{"compound": "SrB12H12", "space_group": "P31c", "system": "holes", "method": "r2SCAN + SOC", "remark": "The holes are so heavy that they may hop rather than move in bands, which the calculation assumes", "thermoelectric power at 600 K and a carrier density of 1e+18 cm⁻³ [μV/K]": 840, "thermoelectric power at 600 K and a carrier density of 1e+19 cm⁻³ [μV/K]": 642, "thermoelectric power at 600 K and a carrier density of 1e+20 cm⁻³ [μV/K]": 443, "thermoelectric power at 600 K and a carrier density of 1e+21 cm⁻³ [μV/K]": 243}
{"compound": "La4GeSbS2", "space_group": "P2/m, no. 10", "method": "r2SCAN+rVV10", "electric field gradient (EFG) Vzz at germanium nuclei [×10²¹ V/m²]": 0.89, "electric field gradient asymmetry η at the germanium nucleus": 0.89, "absolute value of the nuclear quadrupole coupling constant of germanium [MHz]": 4.22, "Ge NQR frequency ν_NQR (highest line) [MHz]": 0.656, "electric field gradient (EFG) Vzz at antimony nuclei [×10²¹ V/m²]": 2.39, "electric field gradient asymmetry η at the antimony nucleus": 0.80}
{"compound": "NaCsSe3", "space_group": "Cmc2_1, no. 36", "method": "r2SCAN+rVV10", "volume [A^3/atom]": 31.1}
{"compound": "1L-Sb2Te3 supported on TaN(100)", "method": "r2SCAN+rVV10", "remark": "the sheet didn't stay whole", "work function Φ of the contact [eV]": 3.09}
{"compound": "NiSr2Br6", "space_group": "P2_1/c, no. 14", "method": "r2SCAN+U+rVV10", "volume [A^3/atom]": 28.4}
{"compound": "InV2O5", "space_group": "Cmcm", "method": "HSE06", "magnitude of the largest V magnetic moment within atomic spheres [μ_B]": 1.16}
{"compound": "C3H12BN", "space_group": "P21/c", "method": "r2SCAN+rVV10", "absolute value of the nuclear quadrupole coupling constant of nitrogen [MHz]": 1.75, "N NQR frequency ν_NQR (highest line) [MHz]": 1.57}
{"compound": "RhCrZr2", "space_group": "Cmmm, no. 65", "method": "BEEF-vdW", "density of states within about 0.2 eV of the Fermi energy [states/eV per atom]": 0.911, "spin polarization ratio near the Fermi energy [%]": -58.74, "maximum site-projected spin moment [μ_B]": 1.143}
{"compound": "RhAlLa2O6", "space_group": "Fm-3m, no. 225", "method": "r2SCAN", "ΔEf [eV/atom]": -2.94}
{"compound": "ZnMg2O3", "space_group": "Immm, no. 71", "method": "PBEsol", "calculated bandgap [eV]": 2.83}
{"compound": "Pd3MgCe2Si4", "space_group": "P-4m2, no. 115", "method": "HSE06", "calculated bandgap [eV]": 0.00}
{"compound": "amorphous indium aluminum hafnium oxide (In0.74Al0.13Hf0.13O1.565)", "method": "r2SCAN+rVV10", "remark": "a learned potential made the glass", "density [g/cm3]": 6.83}